## Tl$_{3}$NbO$_{4}$ (space group P6$_{3}$, #173)
DFT-HSE06 results
computed E$_{g}$: 3.6 eV

## Zr$_{6}$Au$_{2}$Cu (space group C2/m, #12)
EAM (force field) results
remark: doubtful: it relaxed to a cell whose proportions differ from the given one's by over 8%
atomic volume: 21 Å3/atom